Computed values

RhCa₅ (space group No. 62) by r²SCAN => unit cell volume (Z = 4) 824.9 Å³
SrScInSnO6 (space group R3) by HSE06 => unit cell volume (hexagonal axes) 397.8 Å³, number of atoms in the cell 30
defect chalcopyrite CdIn2Te4 (space group I-4) by vdW-DF-cx => unit cell volume 484.6 Å³, number of formula units Z 2
cadmium aluminate (CdAl₂O₄) (space group No. 74) by r²SCAN+rVV10 => unit cell volume 293.6 Å³, number of formula units Z 4
HfSiN₂O (space group No. 9) by GGA-PBEsol => unit cell volume (20 atoms) 302.1 Å³
InBiSb₂S₆ (space group No. 160) by rVV10 => unit cell volume (hexagonal axes) 751.4 Å³, number of atoms in the cell 30
Ga₂PSb (space group No. 26) by LDA => unit cell volume 188.5 Å³, number of formula units Z 2
Ni₅Cr (space group No. 123) by MEAM (force field) => unit cell volume (Z = 1) 66.54 Å³, volume per atom 11.09 Å³
Cd₃ZnTe₃Se (space group No. 160) by PET-OMAD-S (machine-learned potential) => unit cell volume (hexagonal axes) 744.8 Å³, number of atoms in the cell 24
SrRbBr₃ (space group No. 62) by r²SCAN+rVV10 => unit cell volume 749.4 Å³, number of atoms in the cell 20
PbMgS₂ (space group No. 123) by GGA-PBEsol => unit cell volume 88.69 Å³, number of atoms in the cell 4, volume per atom 22.17 Å³
Pb₃K₂C₃O₉F₂ (space group No. 194) by MACE-MPA-0+D3(BJ) (machine-learned potential) => unit cell volume (38 atoms) 585.1 Å³
Re₂MoNaO₆ (space group No. 2) by r²SCAN => unit cell volume 469.6 Å³, number of formula units Z 4
NiTiMg (space group No. 129) by r²SCAN => unit cell volume (6 atoms) 93.73 Å³
Ru₂Fe₃Si₃ (space group No. 193) by r²SCAN => unit cell volume 204.8 Å³, number of formula units Z 2
NbMg₃O₅ (space group No. 1) by r²SCAN => unit cell volume (54 atoms) 557.3 Å³
lanthanum arsenate (LaAsO₄) (space group No. 141) by HSE06 => unit cell volume (24 atoms) 359.4 Å³, volume per atom 14.97 Å³
B2 GaCo (space group No. 221) by HISS => unit cell volume (Z = 1) 22.36 Å³, volume per atom 11.18 Å³
AuZr₃ (space group No. 123) by r²SCAN => unit cell volume (4 atoms) 86.26 Å³
V₂SnHf₂Se₁₀ (space group No. 164) by r²SCAN+rVV10 => unit cell volume (Z = 1) 353.6 Å³
Cs₂GeTe₃O₁₂ (space group No. 166) by r²SCAN => unit cell volume (hexagonal axes) 764.6 Å³, number of atoms in the cell 54
Zn₃HgSe₃Te (space group No. 156) by r²SCAN => unit cell volume 206.5 Å³, number of formula units Z 1
Ga2B2As3Sb (space group Cm) by HSE06 => unit cell volume (16 atoms) 304.7 Å³, volume per atom 19.04 Å³
K2CrO4 (space group Pnma) by HSE06 => unit cell volume (28 atoms) 481.3 Å³, volume per atom 17.19 Å³
β-GaNi by HSEsol => unit cell volume (Z = 1) 23.24 Å³
Hf2ZrTiS4Se4 (space group C2/m) by r²SCAN+D3(BJ)-ATM => unit cell volume (24 atoms) 561.0 Å³, volume per atom 23.37 Å³
iron tetraphosphide (FeP₄) (space group No. 15) by r²SCAN => unit cell volume 290.6 Å³, number of formula units Z 4, volume per atom 14.53 Å³
Ba3Sr3Au4 (space group Amm2) by r²SCAN => unit cell volume 700.4 Å³, number of formula units Z 2
Rb2InScS4 (space group P-3m1) by GGA-PBEsol => unit cell volume 192.7 Å³, number of formula units Z 1
Hf₅C₂Ge₂Sn (space group No. 160) by PET-MAD-S 1.6 (machine-learned potential) => unit cell volume (hexagonal axes) 615.7 Å³, number of formula units Z 3
Rb₃Sb₂Br₉ (space group No. 164) by vdW-DF2 => unit cell volume (14 atoms) 550.3 Å³
Ti₄CO₅ (space group No. 12) by r²SCAN => unit cell volume (Z = 2) 216.8 Å³, volume per atom 10.84 Å³